Simulation summary

Compound	Space group	Method	Remark	Total magnetic moment [μB per formula unit]
ZnF2	P3221	PBE0	-	0.00
Mg3HgTe4	P-43m	HSE	-	0.00
Mn2CdZnO4	I-42m	TASK	not the ground state	10.0
V2MoZn	P4/nmm	LDA	another spin order may be lower	0.63
Bi3AsTe3	R3m	HSE06+D3	-	0.00
pertechnetyl fluoride	P21/c	r2SCAN+rVV10	-	0.00
MnRuNiGa	F-43m	PBEsol+SOC	-	3.99
Zr27Ti26GeC54	P-1	r²SCAN	-	0.00